- HgIn4P4S in R3m, rhombohedral, T = 300 K: r2SCAN+rVV10 median speed of heat-carrying phonons along the lowest-κ direction 1.5 km s⁻¹, median lifetime of phonons carrying heat along the worst-conducting direction 14 ps
- CuWO3F2 in P21/m, monoclinic, T = 300 K: r2SCAN median speed of heat-carrying phonons along the lowest-κ direction 1.5 km s⁻¹, median lifetime of phonons carrying heat along the worst-conducting direction 2.7 ps
- CsSb(PO4)2 in P-3, trigonal, T = 300 K: r2SCAN median speed of heat-carrying phonons along the highest-κ direction 1.8 km s⁻¹, median heat-carrier lifetime in the most thermally conductive direction 4.2 ps
- KCr(SO4)2 in P-3, trigonal, T = 300 K: r2SCAN+U median group velocity v_g of the heat carriers 3.0 km s⁻¹, median heat-carrier lifetime 2.7 ps
- WMoSe4 in P-6m2, hexagonal, T = 300 K: r2SCAN+rVV10 median speed of heat-carrying phonons along the lowest-κ direction 1.4 km s⁻¹, median lifetime of phonons carrying heat along the worst-conducting direction 110 ps
- Rb2Th2S5 in Cmce, at 300 K: r2SCAN+rVV10 median speed of heat-carrying phonons along the lowest-κ direction 1.7 km s⁻¹, median lifetime of phonons carrying heat along the worst-conducting direction 17 ps
- Nb2Se in C2/m, monoclinic, T = 600 K: r2SCAN median speed of heat-carrying phonons along the highest-κ direction 1.9 km s⁻¹, median heat-carrier lifetime in the most thermally conductive direction 4.7 ps
- Ba2TmInSe5 in Cmc21, orthorhombic, T = 300 K: r2SCAN+rVV10 median speed of heat-carrying phonons along the lowest-κ direction 1.3 km s⁻¹, median lifetime of phonons carrying heat along the worst-conducting direction 22 ps
- CrSnO2 in P63/mmc, hexagonal, T = 600 K: r2SCAN+U median speed of heat-carrying phonons along the lowest-κ direction 4.2 km s⁻¹, median lifetime of phonons carrying heat along the worst-conducting direction 34 ps
- CsTmZnTe3 in Cmcm, orthorhombic, T = 300 K: r2SCAN+rVV10 median speed of heat-carrying phonons along the lowest-κ direction 0.72 km s⁻¹, median lifetime of phonons carrying heat along the worst-conducting direction 15 ps
- CsNaTiO3 in Cmcm, orthorhombic, T = 300 K: r2SCAN median speed of heat-carrying phonons along the lowest-κ direction 1.8 km s⁻¹, median lifetime of phonons carrying heat along the worst-conducting direction 14 ps
- bradleyite (Na3Mg(CO3)(PO4)), T = 300 K: r2SCAN median group velocity v_g of the heat carriers 3.3 km s⁻¹
- Li2B3O4F3 in P212121, orthorhombic, T = 300 K: r2SCAN median group velocity v_g of the heat carriers 2.2 km s⁻¹
- PaS2I in Pmmn, orthorhombic, T = 300 K: r2SCAN+rVV10 median speed of heat-carrying phonons along the highest-κ direction 1.4 km s⁻¹, median heat-carrier lifetime in the most thermally conductive direction 17 ps
- ZrS2 in P63mc, hexagonal, T = 300 K: r2SCAN+rVV10 median speed of heat-carrying phonons along the highest-κ direction 3.3 km s⁻¹, median heat-carrier lifetime in the most thermally conductive direction 16 ps
- Ca2Ga2O2Se3 in P-3m1, trigonal, T = 600 K: r2SCAN+rVV10 median speed of heat-carrying phonons along the lowest-κ direction 1.2 km s⁻¹, median lifetime of phonons carrying heat along the worst-conducting direction 41 ps
- LiNbO2 in R3m, rhombohedral, T = 300 K: r2SCAN median speed of heat-carrying phonons along the lowest-κ direction 4.2 km s⁻¹, median lifetime of phonons carrying heat along the worst-conducting direction 10 ps
- CsTmZnSe3 in Cmcm, orthorhombic, T = 600 K: r2SCAN+rVV10 median speed of heat-carrying phonons along the lowest-κ direction 1.1 km s⁻¹, median lifetime of phonons carrying heat along the worst-conducting direction 8.0 ps
- BiAuO3 in Pbcm, orthorhombic, T = 300 K: r2SCAN median speed of heat-carrying phonons along the highest-κ direction 1.6 km s⁻¹, median heat-carrier lifetime in the most thermally conductive direction 3.6 ps
- PdAuTeO6 in C2/c, monoclinic, T = 300 K: r2SCAN median speed of heat-carrying phonons along the lowest-κ direction 1.4 km s⁻¹, median lifetime of phonons carrying heat along the worst-conducting direction 25 ps
- K2MgH4 in I4/mmm, tetragonal, T = 300 K: r2SCAN median speed of heat-carrying phonons along the lowest-κ direction 2.1 km s⁻¹, median lifetime of phonons carrying heat along the worst-conducting direction 34 ps
- GeOSe in P21/c, monoclinic, T = 300 K: r2SCAN+rVV10 median speed of heat-carrying phonons along the highest-κ direction 1.9 km s⁻¹
- ortho-II Ba4Y2Cu6O13, T = 300 K: r2SCAN median speed of heat-carrying phonons along the highest-κ direction 2.1 km s⁻¹, median heat-carrier lifetime in the most thermally conductive direction 2.2 ps
- InCrCl6 in C2, monoclinic, T = 600 K: r2SCAN+U+rVV10 median speed of heat-carrying phonons along the highest-κ direction 2.1 km s⁻¹, median heat-carrier lifetime in the most thermally conductive direction 6.5 ps
- LaBiO2Se in P21/m, monoclinic, T = 300 K: r2SCAN median speed of heat-carrying phonons along the highest-κ direction 1.5 km s⁻¹, median heat-carrier lifetime in the most thermally conductive direction 5.9 ps
- TlV3O8 in P21/m, monoclinic, T = 300 K: r2SCAN median speed of heat-carrying phonons along the lowest-κ direction 1.0 km s⁻¹, median lifetime of phonons carrying heat along the worst-conducting direction 2.2 ps
- RbCo2Se3 in Cmcm, orthorhombic, T = 300 K: r2SCAN median speed of heat-carrying phonons along the lowest-κ direction 0.84 km s⁻¹, median lifetime of phonons carrying heat along the worst-conducting direction 8.0 ps